DFT results

When SrCa3Ir2Rh6 (R3m, No. 160) is calculated with PET-OMAD-S (machine-learned potential), the volume of the unit cell (hexagonal axes) is 631.9 Å³ and the number of formula units Z is 3. We ran DFT-PBEsol on HfTa2 (P6/mmm, No. 191) and found that its volume of the unit cell (3 atoms) is 57.52 Å³. When Cd2ZnSe3 (Imm2, No. 44) is calculated with Stillinger-Weber (force field), the volume of the unit cell (Z = 2) is 311.3 Å³. When Na3P (Pm-3m, No. 221) is calculated with DFT-HSE06, the volume of the unit cell is 164.4 Å³, the number of atoms in the cell is 4 and the volume per atom is 41.09 Å³. When KRbHfCl6 (F-43m, No. 216) is calculated with SevenNet-0 (machine-learned potential), the volume of the unit cell is 1094 Å³ and the number of formula units Z is 4. When HfSc3N4 (Pm-3m, No. 221) is calculated with DFT-PBE, the volume of the unit cell is 91.84 Å³ and the number of formula units Z is 1. We ran DFT-PBEsol on SnPtO4 (P2/m, No. 10) and found that its volume of the unit cell is 68.83 Å³ and its number of atoms in the cell is 6. We ran DFT-r2SCAN on Fe3CoAl2 (P-3m1, No. 164) and found that its volume of the unit cell (Z = 1) is 71.58 Å³.